Formula; Symmetry; Method; Result
ZrNBr (zirconium nitride bromide); Pmmn, no. 59; r2SCAN+D4; me* 0.53 m₀
NiScO₂; R3̄m, no. 166; r2SCAN+U; "largest atom-resolved magnetic moment 0.95 Bohr magnetons; magnetic polarization J 0.00 T; energy of the lowest non-ferromagnetic order relative to the ferromagnetic state -9.4 meV per magnetic atom"